Computed values

formula; space group; system; functional; remark; result; observed
zinc-blende CuCl; F-43m; -; LDA; -; directionally averaged hole effective mass (harmonic mean) 0.650 m_0; hole mass = 1.8 m_e (from exciton reduced and total masses, exciton spectroscopy)
zinc blende AlP; F-43m; uniaxial [001] strain of +1%; GLLB-SC; -; directionally averaged hole effective mass (harmonic mean) 0.393 m_0; -
MgZnO2; P4/mmm; applied [001]–[100] shear of +1.5%; GGA-PBEsol; doubtful; directionally averaged hole effective mass (harmonic mean) 0.741 m_0; -
BaFCl; P4/nmm; at the lattice parameters of SrFCl; GGA-PBEsol; -; directionally averaged hole effective mass (harmonic mean) 1.123 m_0; -
Sb2S3; R-3m; -; PBE+D3; doubtful: the gap is so narrow that the bands may be inverted; directionally averaged hole effective mass (harmonic mean) 0.257 m_0; -
YYbAl2O6; P-3m1; applied [1-100]–[0001] shear of +3.6%; r²SCAN; 4f levels left out; directionally averaged hole effective mass (harmonic mean) 1.181 m_0; -
TlCl; F-43m; -; GGA-PBEsol; -; directionally averaged hole effective mass (harmonic mean) 1.556 m_0; TlCl (phase not stated): hole mass = 0.58 m_e (longitudinal, polaron mass, 100 ellipsoid, at 5 K or lower, cyclotron resonance)
LiAgCl2; P4/mmm; -; GGA-PBE; -; "directionally averaged hole effective mass (harmonic mean) 0.710 m_0; mixing energy relative to AgCl and LiCl in the Fm-3m structure 32.75 meV per atom"; -
rhombohedral LaAlO3; -; -; GGA-PBE; doubtful; directionally averaged hole effective mass (harmonic mean) 1.665 m_0; -
TiSiC2; P-4m2; +2% isotropic strain within the (110) plane; GGA-PBEsol; doubtful: the gap is so narrow that the bands may be inverted; directionally averaged hole effective mass (harmonic mean) 0.770 m_0; -
AlYO3; P3m1; -; SCAN; -; directionally averaged hole effective mass (harmonic mean) 1.321 m_0; -
zinc blende GaP; F-43m; at p = 1 GPa; PBE+D3; doubtful; directionally averaged hole effective mass (harmonic mean) 0.211 m_0; GaP (F-43m) at ambient pressure: hole mass = 0.5 m_e (mean value)
HfZrSi2Se8; I-4m2; -; GGA-PBE; -; directionally averaged hole effective mass (harmonic mean) 0.898 m_0; -
In3AlO6; Cm; -; r²SCAN+D4; -; directionally averaged hole effective mass (harmonic mean) 1.492 m_0; -
zinc-blende InP; F-43m; -; GGA-PBE; -; directionally averaged hole effective mass (harmonic mean) 0.094 m_0; hole mass = 0.64 m_e (density-of-states)
Cd3Mg4S4Se3; R3m; +2.4% (11-20) biaxial strain, out-of-plane dimension fixed; GGA-PBEsol; doubtful: the differences between the cells may be largely numerical noise or rounding; directionally averaged hole effective mass (harmonic mean) 0.434 m_0; -